Crystal & Symmetry & Theory & Result \\
\hline
HfAg$_7$Au & Imm2, no. 44 & DFT (PBEsol) & cell volume (Z = 2) 308.4 Å³; volume per atom 17.13 Å³ \\
titanium(III) oxybromide (TiOBr) & Pmmn, no. 59 & LAK & volume of the unit cell 116.4 Å³; number of formula units Z 2 \\
Co$_3$Ga & I4/mmm, no. 139 & DFT (PBEsol) & unit cell volume (8 atoms) 87.88 Å³ \\
B2 PdCu & Pm$\bar{3}$m, no. 221 & r2SCAN meta-GGA & unit-cell volume (2 atoms) 26.46 Å³; volume per atom 13.23 Å³ \\
K$_2$Pb$_2$Se$_5$ & C2/c, no. 15 & DFT-LDA & unit cell volume (Z = 4) 979.6 Å³ \\
CeRh$_3$ & Pm$\bar{3}$m, no. 221 & rVV10 & cell volume V (Z = 1) 69.32 Å³; volume per atom 17.33 Å³ \\
MgAl2Se4 & I-42m & r²SCAN+D3(BJ) & conventional cell volume 345.6 Å³; number of atoms in the cell 14 \\
LiSrIn4 & Cmcm & r²SCAN+rVV10 & volume of the conventional unit cell (Z = 4) 600.0 Å³; volume per atom 25.00 Å³ \\
tetragonal Ge₂NdRh₂ & No. 139 & DFT (PBE) & conventional cell volume 184.0 Å³; number of formula units Z 2 \\
NbWFe$_2$Co$_8$ & P$\bar{4}$m2, no. 115 & DFT (PBEsol) & unit-cell volume (Z = 2) 273.4 Å³ \\
BaCu$_2$Ga$_5$ & C2/m, no. 12 & HSE06 hybrid DFT & unit cell volume (16 atoms) 304.7 Å³ \\
TaHf$_7$ & I4/mmm, no. 139 & HSE06 hybrid DFT & unit-cell volume 353.8 Å³; number of atoms in the cell 16 \\